Simulation summary

With r2SCAN+rVV10, we obtain for a (011)-oriented La$_{2}$OSe$_{2}$ surface in P2$_{1}$/c, monoclinic a surface IP of 5.27 eV.
Calculations on FrZnI$_{3}$ in P6$_{3}$/mmc, hexagonal with DFT (r2SCAN) yield a calculated E$_{g}$ of 2.25 eV.
With r2SCAN+rVV10, we obtain for C$_{7}$H$_{10}$CuN$_{2}$O$_{6}$ in P-1, triclinic a VB1–VB2 splitting in the spin channel of the VBM of 0.00 eV.
Calculations on TiSnBi in Fddd, orthorhombic with DFT (r2SCAN) yield a color coordinate L* of 79, a CIELAB a* of 3, a CIELAB b* of 1 and a CIE 1976 a,b chroma of 3.
Calculations on amorphous Ti75Ta25 oxide with r2SCAN+rVV10 (remark: a learned potential made the glass; this method failed its lab check; its conductivities tend to be low) yield a κ at 300 K in the Allen-Feldman model of 0.986 W/(m·K) and a thermal diffusivity at 300 K of 0.393 mm²/s.
With DFT (r2SCAN), we obtain for InNb(PO$_{4}$)$_{2}$(SO$_{4}$) in Cc, monoclinic a formation enthalpy of -2.20 eV/atom.
Calculations on a random alloy of Zn0.5Mg0.5GeP2 in I-42d with hybrid DFT (HSE06) yield a calculated band gap in the presence of spin-orbit coupling of 2.04 eV, a calculated smallest direct band-gap energy E$_{g}$,dir of 2.07 eV and a calculated band-gap bowing of -0.03 eV.
Calculations on Pd$_{3}$PtAu$_{2}$ in P4/mmm, tetragonal with DFT (r2SCAN) yield a bare conduction-electron plasma energy E$_{p}$ of 5.86 eV, a smallest principal value of unscreened ħω_p of 5.28 eV, a localized surface plasmon resonance quality factor −ε$_{1}$/ε$_{2}$ at 633 nm of 0.70, an α$_{s}$ (opaque sample) of 29 %, a daylight transmittance of a 10 nm film of 25 % and an energy width ΔE of the hyperbolic window of 0.00 eV.
Calculations on CuIrS$_{2}$ in P2/m, monoclinic with r2SCAN + SOC yield an energy separation of the spin-split valence bands of 0.00 meV, a valence-band spin-splitting constant of 0.00 eV Å, a spin-orbit-induced spin splitting in the conduction band of 0.00 meV and a conduction band spin splitting parameter α$_{c}$ of 0.00 eV Å.
With MACE-MPA-0 (machine-learned potential), we obtain for Mg$_{2}$Sc$_{6}$C in Fm-3m, cubic a cell volume per atom of 22.0 Å3/atom.
With DFT (r2SCAN), we obtain for HfNbMn$_{4}$ in F-43m, cubic a mean Bader basin volume V$_{Bader}$ of Hf of 15.2 Å3, a mean Bader basin volume V$_{Bader}$ of Nb of 17.8 Å3 and a mean Bader basin volume V$_{Bader}$ of Mn of 15.0 Å3.
Calculations on NiIrZn$_{2}$ in P4/mmm, tetragonal with DFT (r2SCAN) yield a volume-normalized absorption cross section of a small nanosphere in water (400–700 nm) of 18 μm²/μm³ and a volume-normalized absorption cross section of a small nanosphere in water (700–1350 nm) of 5.4 μm²/μm³.
With DD-r2SCANH, we obtain for C$_{18}$H$_{12}$N$_{4}$ in P-1, triclinic (under biaxial strain of +3% in the (001) plane) a calculated smallest direct gap of 3.405 eV.
Calculations on Ga$_{6}$P$_{3}$SbAs$_{2}$ in Cm, monoclinic with DFT (r2SCAN) yield a wavenumber of the lowest-lying optical phonon at the Brillouin zone centre (negative if imaginary) of 52.97 cm^-1.
Calculations on Ga$_{5}$P$_{3}$Sb$_{2}$ in R3m, rhombohedral (under biaxial strain of +1% in the (11-20) plane) with DFT (r2SCAN) yield a lattice parameter a of 4.075 Å, a unit-cell parameter c of 50.19 Å, a density of 4.766 g cm⁻³, a ⟨d$_{NN}$⟩ of 2.441 Å, a shortest bond length from P to its first coordination sphere of 2.363 Å and a largest P–ligand distance in the first coordination shell of 2.468 Å.
With r2SCAN+rVV10, we obtain for C$_{15}$H$_{12}$Br$_{2}$N$_{2}$O$_{3}$ in Cc, monoclinic a mean net atomic charge of C from Bader analysis of 0.24 e, a mean net atomic charge of H from Bader analysis of 0.16 e, a mean net atomic charge of O from Bader analysis of -1.21 e, a mean net atomic charge of N from Bader analysis of -0.84 e and a mean net atomic charge of Br from Bader analysis of -0.08 e.
With DFT (r2SCAN), we obtain for EuPdIn in P-62m, hexagonal a first-neighbor distance r(Pd–In) of 2.83 Å and a first-neighbor distance r(Eu–Pd) of 3.11 Å.
Calculations on NiFeTeO$_{6}$ in P4$_{2}$nm, tetragonal (temperature: 600 K) with r2SCAN+U yield a median mean free path of heat-carrying phonons of 16 nm, a median group velocity of heat-carrying phonons of 3.4 km/s and a median phonon lifetime (heat-carrying modes) of 4.0 ps.
Calculations on RbNdSe$_{2}$ in R-3m, rhombohedral (temperature: 300 K) with r2SCAN+rVV10 yield a cubic force at classical thermal amplitudes (% of harmonic) of 22, a percentage contribution of four-phonon processes to the scattering of heat-carrying phonons of 10 and a percentage contribution of tunneling to thermal conductivity of 2.
Calculations on ZrTi$_{2}$Sn$_{2}$Se$_{10}$ in C2/m, monoclinic with rVV10 (remark: without LO-TO splitting) yield a highest optical phonon frequency at Γ of 252 cm^-1.
Calculations on Mg3Rh3Bi in R-3m with DFT (r2SCAN) yield a real part of the dielectric constant at a wavelength of 633 nm of -4.0 and an ε″(633 nm) of 21.
With r2SCAN+rVV10, we obtain for InSn$_{2}$Te$_{4}$ in I-42d, tetragonal a formation enthalpy of -0.26 eV/atom.
With DFT (r2SCAN), we obtain for NaCl-type scandium monoselenide (-4.5% biaxial (111) strain at constant perpendicular cell length) an electronic DOS in a window of about ±0.2 eV centered on the Fermi energy of 0.523 states/eV per atom, an average band velocity magnitude at E$_{F}$ of 7.196 10⁵ m/s, an E$_{strained}$ − E$_{unstrained}$ of 56.25 meV per atom and an avg. in-plane stress (+ = tension) of -10.65 GPa.
Calculations on Mg4PdCu in I422 with DFT (r2SCAN) yield a real part of the dielectric constant at a wavelength of 633 nm of -21 and an ε″(633 nm) of 13.